compound & symmetry & experimental value & theory & vib. entropy (50 K) [J/(mol K)] & vib. entropy (100 K) [J/(mol K)] & vib. entropy (200 K) [J/(mol K)] & vib. entropy (298 K) [J/(mol K)] & vib. entropy (600 K) [J/(mol K)] & vib. entropy (1000 K) [J/(mol K)] \\
\hline
colquiriite-type LiCaCrF6 & - & - & r2SCAN+U & 10.8 & 45.9 & 126.0 & 193.5 & 333.9 & 445.5 \\
CaSO4 & P6422 & standard entropy = 108.4 J/(mol K) (soluble β, 298.15 K) & DFT-r2SCAN & 7.8 & 30.0 & 73.8 & 109.2 & 189.0 & 258.0 \\